First-principles data

When monoclinic Nb₃WPt₄Si₄ in Pm, No. 6 is calculated with MACE-MPA-0 (machine-learned potential), the conventional cell volume is 180.3 Å³ and the number of atoms in the cell is 12. When CdTi4SnC2 in P-6m2 is calculated with r²SCAN+rVV10, the conventional cell volume (Z = 1) is 118.1 Å³. When tetragonal Zr₂AgAu in P4mm, No. 99 is calculated with r²SCAN, the conventional cell volume (Z = 1) is 79.72 Å³ and the volume per atom is 19.93 Å³. We ran PBE on hexagonal close-packed lutetium and found that its conventional cell volume (2 atoms) is 58.25 Å³. When cubic TiW₂Re in F-43m, No. 216 is calculated with r²SCAN, the conventional cell volume (16 atoms) is 246.4 Å³. We ran PBEsol on monoclinic GeO2 in P21/c and found that its conventional cell volume (Z = 6) is 167.2 Å³. We ran r²SCAN on tetragonal V₂FeRu in P4/mmm, No. 123 and found that its conventional cell volume is 51.20 Å³ and its number of formula units Z is 1. When monoclinic TaNbGe₂As₆ in C2/m, No. 12 is calculated with r²SCAN+rVV10, the conventional cell volume is 3248 Å³ and the number of atoms in the cell is 160. When monoclinic Rb₂SrSn₂S₄ in C2/m, No. 12 is calculated with PET-OMAD-S (machine-learned potential), the conventional cell volume is 530.5 Å³ and the number of formula units Z is 2. When monoclinic POF in P2₁, No. 4 is calculated with rVV10, the conventional cell volume (Z = 2) is 93.45 Å³ and the volume per atom is 15.58 Å³. When Rb2CrH5 in P4/mmm is calculated with r²SCAN, the conventional cell volume is 144.7 Å³ and the number of formula units Z is 1. We ran r²SCAN on orthorhombic Sr₂Cu₃Ge₅ in Ibam, No. 72 and found that its conventional cell volume is 760.4 Å³, its number of formula units Z is 4 and its volume per atom is 19.01 Å³.